DFT results

Formula  Space group  System  Method  Remark  Defect formation energy E^f for a mid-gap Fermi level [eV]
BaSi(PO4)2  C2/m  Cl incorporated on the O sublattice (ClO), site 4i at 0.32 0 0.88, in the growth that favours it most  r²SCAN with HSE06 band edges  -  2.26
InGa7N8  Cm  Tm on In's site, in equilibrium with the phases into which the crystal would decompose  r²SCAN with HSE06 band edges  -  1.08
CaY2ZrO6  R3  Ca monovacancy (VCa), in the growth that favours it most  r²SCAN with HSE06 band edges  further charges may be stable  0.72
β-TeO2  Pbca  N on O's site, site 8c at 0.14 0.17 0.97, in the growth that favours it most  r²SCAN+rVV10 with HSE06 band edges  -  3.03
K2ThSeS2  C2/m  S on Se's site, in the growth that favours it most  r²SCAN+rVV10 with HSE06 band edges  -  -0.04
Rb2PtCl6  Fm-3m  F incorporated on the Cl sublattice (FCl), in the growth that favours it most  r²SCAN+rVV10 with HSE06 band edges  -  0.20
21R-SiC  -  interstitial H (H_i), in the growth that favours it most  r²SCAN with HSE06 band edges  -  2.68
petedunnite (CaZnSi2O6)  -  N incorporated on the O sublattice (NO), site 8f at 0.15 0.02 0.01, in the growth that favours it most  r²SCAN with HSE06 band edges  -  1.49
HfSnS3  Pnma  interstitial Hf, in the growth that favours it most  r²SCAN+rVV10 with HSE06 band edges  further charges may be stable  2.08
CoNbO4  C2/m  C incorporated on the O sublattice (CO), site 4i at 0.26 0 0.64, in equilibrium with the phases into which the crystal would decompose  r²SCAN with HSE06 band edges  further charges may be stable  7.12
tetragonal BaO2  I4/mmm  N incorporated on the O sublattice (NO), in equilibrium with the phases into which the crystal would decompose  r²SCAN with HSE06 band edges  -  2.20
Ag2Ga2TeSe3  C2  Mg on Ga's site, in the growth that favours it most  r²SCAN+rVV10 with HSE06 band edges  -  0.66